Simulation summary

TaSiC2 [No. 156]; PBEsol; conventional cell volume: 145.8 Å³; number of atoms in the cell: 12
Ba7Co6O19 [No. 12]; r2SCAN; cell volume V (64 atoms): 843.5 Å³; volume per atom: 13.18 Å³
LaFe9Si4 [No. 140]; r2SCAN; cell volume V: 757.1 Å³; number of atoms in the cell: 56; volume per atom: 13.52 Å³
Cr3Ir2Au2 [No. 139]; PBEsol; unit cell volume: 196.7 Å³; number of formula units Z: 2; volume per atom: 14.05 Å³
Ni2Co3S8 [No. 186]; r2SCAN; volume of the unit cell (26 atoms): 388.2 Å³; volume per atom: 14.93 Å³
Cd4Sn2Se3S5 [No. 6]; PBEsol; unit cell volume: 375.8 Å³; number of formula units Z: 1; volume per atom: 26.84 Å³
AsTe2 [No. 12]; rVV10; conventional cell volume: 371.6 Å³; number of atoms in the cell: 12
HfSSe [No. 156]; LDA; unit-cell volume: 66.13 Å³; number of atoms in the cell: 3
Cs2Li2BeAl2As4 [No. 72]; r2SCAN+rVV10; volume of the conventional unit cell: 1010 Å³; number of atoms in the cell: 44
TiNbSi2 [No. 26]; PBEsol; unit-cell volume (Z = 2): 118.5 Å³
HfCu3S4 [No. 121]; PBEsol; unit cell volume (Z = 2): 299.4 Å³
Ag2ZnSiS2Se2 [No. 42]; PET-OMAD-S (machine-learned potential); volume of the conventional unit cell (Z = 4): 697.5 Å³
CuGaCl4 [P-42c]; r2SCAN+rVV10; conventional cell volume (12 atoms): 282.8 Å³
TiWPtSi3 [No. 38]; PET-OMat-S (machine-learned potential); volume of the conventional unit cell: 176.1 Å³; number of atoms in the cell: 12
Sn2SeTe3 [P3m1]; LDA; volume of the conventional unit cell: 173.3 Å³; number of formula units Z: 1
CaTiSeO6 [No. 163]; SevenNet-0 (machine-learned potential); cell volume V: 222.8 Å³; number of atoms in the cell: 18; volume per atom: 12.38 Å³
LaRhAg [Cmcm]; r2SCAN; unit cell volume: 268.1 Å³; number of atoms in the cell: 12; volume per atom: 22.34 Å³
CdZn3Se3Te [Imm2]; HSE06; unit cell volume: 831.0 Å³; number of atoms in the cell: 32
K2CrBr4 [No. 2]; r2SCAN+rVV10; unit cell volume: 207.3 Å³; number of formula units Z: 1
CoGeSi [No. 216]; LDA; unit-cell volume: 158.8 Å³; number of atoms in the cell: 12; volume per atom: 13.23 Å³
InZnSiN3 [Cc]; revPBE; unit-cell volume: 298.4 Å³; number of atoms in the cell: 24; volume per atom: 12.43 Å³
NaLi3N12 [No. 12]; PET-MAD-S 1.6 (machine-learned potential); cell volume V: 370.2 Å³; number of formula units Z: 2
Rb2Fe3S4 [No. 72]; r2SCAN; unit cell volume (36 atoms): 825.5 Å³
SrYPd2 [P4/mmm]; r2SCAN; cell volume V: 94.12 Å³; number of formula units Z: 1; volume per atom: 23.53 Å³
BaZnO2 [Pnma]; r2SCAN; cell volume V: 260.9 Å³; number of atoms in the cell: 16
HfZrN2 [No. 12]; PBEsol; conventional cell volume: 288.8 Å³; number of formula units Z: 6
LaPd4Al3 [No. 166]; r2SCAN; cell volume V (hexagonal axes): 424.5 Å³; number of formula units Z: 3
Cd4FeOSe4 [No. 82]; PBEsol; unit cell volume: 480.8 Å³; number of atoms in the cell: 20; volume per atom: 24.04 Å³
Ti2TaB6 [No. 191]; r2SCAN; unit cell volume (Z = 1): 78.39 Å³
L10 iron palladium; MACE-MPA-0 (machine-learned potential); volume of the unit cell: 28.05 Å³; number of atoms in the cell: 2
CuAlSeS [No. 24]; r2SCAN; unit cell volume: 318.7 Å³; number of formula units Z: 4; volume per atom: 19.92 Å³
Gd4Te7 [No. 111]; r2SCAN; volume of the unit cell: 340.8 Å³; number of atoms in the cell: 11; volume per atom: 30.98 Å³